DFT results

| Crystal | Space group | Method | Plasma frequency [eV] | Rms Fermi velocity [×10⁵ m/s] | Resistivity times mean free path [×10⁻¹⁶ Ω m²] | Lowest plasma frequency [eV] | Highest plasma frequency [eV] | Resistivity times mean free path along best axis [×10⁻¹⁶ Ω m²] |
|---|---|---|---|---|---|---|---|---|
| Al4 Cu1 La1 | Cmcm, No. 63 | r²SCAN | 4.12 | 6.63 | 21.2 | 3.60 | 4.56 | 17.4 |
| Ba2 Bi2 O5 | P4/mmm, No. 123 | r²SCAN | 1.39 | 5.16 | 133 | 1.24 | 1.46 | 119 |